## Sb2MoO6 (Aea2, #41)
r2SCANh results
theoretical lowest direct bandgap: 2.850 eV

## Ir2Pd2CoNi3Si4 (Fmm2, #42), strained +0.75% in shear between [010] and [100]
r2SCAN results
density of states within about 0.4 eV of the Fermi energy: 0.487 states/eV per atom
strain energy Es: 0.237 meV atom⁻¹
σ_shear: 0.817 GPa

## NiCu5Zn6 (Immm, #71)
r2SCAN results
average Bader charge of Ni: -0.30 e
average Bader charge of Cu: -0.16 e
average Bader charge of Zn: 0.18 e

## LiAgSnBr4 (Imma, #74)
r2SCAN+rVV10 shifted to the HSE06 gap results
refractive index na at 589 nm: 2.21
n (E ∥ b, λ = 589 nm): 2.21
refractive index along the c axis at 589 nm: 2.22

## CoPO3F·3H2O (P-1, #2)
r2SCAN+U+rVV10 results
number of electrons in occupied 2p states per O atom: 5.1
centroid of the occupied O 2p PDOS (E_VBM = 0): -4.28 eV
number of electrons in occupied 2p states per F atom: 5.5
centroid of the occupied F 2p PDOS (E_VBM = 0): -6.03 eV

## La2YBiSb (Pmc21, #26)
vdW-DF3-opt1 results
theoretical bandgap: 0.00 eV

## La2Ni4ZnSb3 (P-4m2, #115)
r2SCAN results
ε1 at 633 nm: 2.7
imaginary part of the dielectric constant at a wavelength of 633 nm: 13

## TbMoB4 (Pbam, #55)
HSE06 results
remark: 4f levels left out
theoretical bandgap: 0.47 eV

## Ba8NiCu2 (C2/m, #12)
r2SCAN+rVV10 results
logarithmic volume derivative of the magnetic moment: 0.14
inverse volume compressibility: 10.2 GPa

## CsLiAg2Br4 (I222, #23)
PBE0 results
theoretical bandgap: 4.09 eV

## HfAg4 (I4/m, #87)
r2SCAN results
Vzz at the Hf nucleus: -11.6 ×10²¹ V/m²
ηQ(Hf): 0.00
magnitude of the Hf quadrupole coupling constant: 948 MHz
highest nuclear quadrupole resonance frequency of hafnium: 203 MHz
Vzz at the Ag nucleus: -3.08 ×10²¹ V/m²
ηQ(Ag): 0.40

## HfCoZn (Cmcm)
PBEsol results
density of states within about 0.2 eV of the Fermi energy: 0.534 states/eV per atom
VRH shear modulus G: 76.65 GPa
VRH-averaged elastic modulus E: 199.0 GPa
VRH Poisson's ratio: 0.298
polycrystalline longitudinal sound velocity: 4.813 km s⁻¹
isotropic aggregate VS: 2.582 km s⁻¹

## MgTi5Co6 (Immm, #71)
r2SCAN results
bulk elastic modulus: 150 GPa

## NaEr(PO4)F (C2/m, #12)
r2SCAN results
C11: 207 GPa
C12: 52.3 GPa
C13: 97.3 GPa
C22: 271 GPa
C23: 59.6 GPa
C33: 201 GPa

## PdZnAl (I4mm, #107)
r2SCAN results
shear modulus: 43.7 GPa
Young's modulus: 119 GPa
Poisson's ratio σ: 0.36
density: 7.75 g/cm³
inverse volume compressibility: 141 GPa
universal elastic anisotropy index: 4.8

## F-43m ScPtSb(100) on P4mm BaTiO3(100)
r2SCAN+rVV10 results
ideal work of separation: 1.44 J/m^2
shortest nearest-neighbour distance across the interface: 2.05 Å
interfacial dipole energy: 0.0322 eV

## Cu2SiTe3 (Imm2, #44)
r2SCAN results
magnetic moment: 0.00 μ_B/atom

## Ni7Rh2Cu2 (P-1, #2)
r2SCAN results
magnetic moment: 0.62 μ_B/atom

## Cu2GeO3 (Imm2), electrons
HSE06+SOC results
300 K Seebeck coefficient when doped to 1e+18 carriers per cubic centimeter: -383 μV K⁻¹
300 K Seebeck coefficient when doped to 1e+19 carriers per cubic centimeter: -194 μV K⁻¹
300 K Seebeck coefficient when doped to 1e+20 carriers per cubic centimeter: -59 μV K⁻¹

## Cd4Te3Se (Pmm2, #25), In replacing Cd, 1a position with (x, y, z) = (0, 0, 0)
HSE06 results
E(+/0) - E_VBM: 1.38 eV
E_CBM - E(+/0): 0.01 eV

## gallium mononitride, pair made of Al replacing Ga and Zn replacing Ga
HSE06 results
binding energy (Fermi energy at the valence band edge, positive means attraction): 0.01 eV
binding energy (Fermi energy at mid-gap, positive means attraction): 0.03 eV
binding energy (Fermi energy at the conduction band edge, positive means attraction): 0.03 eV
binding energy (neutral pair from neutral constituents, positive means attraction): 0.01 eV

## In2O3/4H-SiC insulator-semiconductor interface
r2SCAN with hybrid band edges results
remark: a learned potential made the glass
VBO (4H-SiC relative to In2O3): 2.187 eV

## Co5Al4 (I4/mmm), -4.5% biaxial strain in the (001) plane, other dimensions held
PBEsol results
average nearest-neighbor distance: 2.302 Å
d_min(Al–first shell): 2.227 Å
longest Al–X distance (X = first-shell neighbor): 2.435 Å

## CuAlS2 (110) (I-42d)/SiC2N4 (110) (Pn-3m) heterostructure
r2SCAN+rVV10 with HSE06 band edges results
VBO (CuAlS2 relative to SiC2N4): 2.26 eV
CBO (CuAlS2 relative to SiC2N4): -0.16 eV

## SrYO(BO3) (Pnma)
r2SCAN results
Pugh's ratio B/G: 2.24
longitudinal sound velocity: 6.12 km s⁻¹
shear sound velocity: 3.24 km s⁻¹
vm: 3.62 km s⁻¹
Debye temperature (ΘD): 451 K
κ_min: 1.2 W m⁻¹ K⁻¹

## Sn2S3Te (P-3m1, #164), +0.5% (0001) biaxial strain
HSE06+D3(BJ) results
theoretical lowest direct bandgap: 1.274 eV
strain energy Es: 0.528 meV atom⁻¹
average in-plane normal stress (+ tensile, − compressive): 0.696 GPa

## Ba2Ca2Sb2O (I4/mmm)
HSE06+SOC results
ratio of electrical conductivity to relaxation time at 600 K without doping: 0.0030 ×10¹⁸ per Ω m s
ratio of electrical conductivity to relaxation time at 900 K without doping: 0.054 ×10¹⁸ per Ω m s

## In4Al3P3As4 (P1), neutral As-on-In antisite (site 2 of 4), 42-atom cell
PBEsol results
theoretical widest band gap in the vicinity of the Fermi level: 0.455 eV
theoretical gap between the highest occupied and lowest unoccupied levels: 0.455 eV

## KBa2Cr2F11 (I4/mmm, #139)
r2SCAN+SOC results
m_orb(Cr) for M ∥ c: -0.024 μB
μ_orb of Cr (spins ∥ a): -0.025 μB

## Sr4MgFe2O6S2 (P-4m2, #115), at T = 600 K
r2SCAN results
lattice thermal conductivity along the a axis within a single 100 nm grain: 2.6 W m⁻¹ K⁻¹
lattice thermal conductivity along the b axis within a single 100 nm grain: 2.6 W m⁻¹ K⁻¹
lattice thermal conductivity along the c axis within a single 100 nm grain: 1.0 W m⁻¹ K⁻¹

## CdZnS2 (I-42d, #122)
r2SCAN results
in-plane (ab) electron effective mass: 0.18 m_0
electron mass parallel to the c-axis: 0.19 m_0

## LiCaCoH6 (F-43m, #216), (110) surface plane, 4.7 Å thick film
HSEsol results
theoretical lowest direct bandgap: 4.727 eV